[r2SCAN] tetragonal Ti4ON4 (001) surface (I4/m): work function = 3.5 eV
[CHGNet 0.3.0 (machine-learned potential)] orthorhombic cobalt digermanide (CoGe2) (Cmce): lowest optical phonon at the zone centre (negative if imaginary) = 35.33 cm⁻¹